Simulation summary

r2SCAN with HSE06 band edges run on Ba₄Zr₃O₁₀ (I4/mmm), Zr_Ba, site 4e at 0 0 0.3, in the growth that favours it most (remark: further charges may be stable) finished: midgap formation energy = -0.65 eV
r2SCAN with HSE06 band edges run on Ca₅Ga₆O₁₄ (Cmc2₁), Hᵢ, in the growth that favours it most finished: midgap formation energy = 0.00 eV
r2SCAN with HSE06 band edges run on wurtzite indium(III) nitride (P6₃mc), P_N, in equilibrium with the phases into which the crystal would decompose finished: midgap formation energy = 1.78 eV
r2SCAN with HSE06 band edges run on LiSi₂N₃ (Cmc2₁), Fe_Li, in the growth that favours it most finished: midgap formation energy = 1.76 eV
r2SCAN with HSE06 band edges run on Ca₃AlN₃ (P2₁/c), Alᵢ, in the growth that favours it most finished: midgap formation energy = 3.72 eV
r2SCAN with HSE06 band edges run on lithium metaborate (I4̄2d), Si_B, in the growth that favours it most finished: midgap formation energy = 1.19 eV
r2SCAN with HSE06 band edges run on Cu3PSe4 (copper selenophosphate) (I-42m, No. 121), Tm at the Cu position, site 2a at 0 0 0, in the growth that favours it most (remark: further charges may be stable) finished: midgap formation energy = 2.72 eV
r2SCAN with HSE06 band edges run on barium indate (Ima2), Sn_In, site 4a at 0 0 0.5, in the growth that favours it most (remark: further charges may be stable) finished: midgap formation energy = -0.28 eV
r2SCAN+rVV10 with HSE06 band edges run on Sr5Al2Sb6 (Pnma), Te on Sb's site, site 8d at 0.17 0.56 0.17, in the growth that favours it most (remark: further charges may be stable) finished: midgap formation energy = 1.20 eV
r2SCAN with HSE06 band edges run on epsilon-indium sulphide, O_S, in the growth that favours it most (remark: further charges may be stable) finished: midgap formation energy = 0.90 eV
r2SCAN+rVV10 with HSE06 band edges run on Mg3Sb2 (P-3m1), Mg vacancy, site 1a at 0 0 0, in the growth that favours it most finished: midgap formation energy = 0.44 eV
r2SCAN with HSE06 band edges run on Ca₃SiO (Pnma), V_O, in the growth that favours it most (remark: further charges may be stable) finished: midgap formation energy = 0.79 eV
r2SCAN+rVV10 with HSE06 band edges run on K₃BAs₂ (C2/c), C_As, in the growth that favours it most (remark: further charges may be stable) finished: midgap formation energy = 2.24 eV
r2SCAN+rVV10 with HSE06 band edges run on chalcopyrite cadmium tin arsenide, V_Sn, in the growth that favours it most finished: midgap formation energy = 1.61 eV
r2SCAN with HSE06 band edges run on moskvinite-(Y) (KNa₂YSi₆O₁₅), Mg_Na, in the growth that favours it most (remark: further charges may be stable) finished: midgap formation energy = -0.72 eV
r2SCAN with HSE06 band edges run on AgZn₂InS₄ (I4̄2m), V_Zn, in the growth that favours it most (remark: further charges may be stable) finished: midgap formation energy = 1.48 eV